TaV$_{3}$Se$_{10}$ (Pm)
functional: r2SCAN+D3(BJ)
cell volume (Z = 1): 409.9 Å³

TaHf$_{2}$S$_{4}$Te$_{2}$ (Cm)
functional: rVV10
cell volume (18 atoms): 443.7 Å³

Ti$_{2}$RuSi$_{2}$ (P4/mbm)
functional: PBEsol
cell volume (10 atoms): 142.8 Å³
volume per atom: 14.28 Å³

ilmenite magnesium metatitanate
functional: vdW-DF3-opt1
cell volume (hexagonal axes, Z = 6): 307.0 Å³

KNa$_{7}$ (Fm$\bar{3}$m)
functional: r2SCAN
cell volume: 1337 Å³
number of atoms in the cell: 32
volume per atom: 41.79 Å³

Zn$_{2}$GaPN$_{4}$ (I$\bar{4}$)
functional: HSE06
cell volume (Z = 2): 169.9 Å³

NaZr$_{4}$Se$_{5}$ (R3m)
functional: r2SCAN
cell volume (hexagonal axes, Z = 3): 627.3 Å³

potassium hexafluoroosmate(V) (R$\bar{3}$)
functional: PET-OMat-S (machine-learned potential)
cell volume (hexagonal axes): 390.4 Å³
number of atoms in the cell: 24
volume per atom: 16.27 Å³

lithium titanosilicate (Pnma)
functional: PBE0
cell volume: 364.0 Å³
number of formula units Z: 4

Ca$_{4}$La$_{3}$YIr$_{4}$Zn$_{4}$ (C2)
functional: r2SCAN
cell volume (32 atoms): 772.7 Å³
volume per atom: 24.15 Å³

YTaO4 (Cmmm)
functional: r2SCAN
cell volume (12 atoms): 159.4 Å³

MgPt$_{4}$Au (Cmmm)
functional: r2SCAN
cell volume: 187.3 Å³
number of atoms in the cell: 12